DFT results

PET-MAD-S 1.6 (machine-learned potential) run on Na2PdH6 in Fm-3m, +1% uniaxial strain along [001] finished: energy difference ΔE with respect to the unstrained lattice = 0.155 meV/atom, uniaxial stress (+ tensile, − compressive) = 0.456 GPa
PET-OMAD-S (machine-learned potential) run on NbPd6Cu in Amm2, +3% biaxial strain in the (010) plane, other dimensions held finished: energy difference ΔE with respect to the unstrained lattice = 32.04 meV/atom, direction-averaged in-plane stress σip (positive for tension) = 10.82 GPa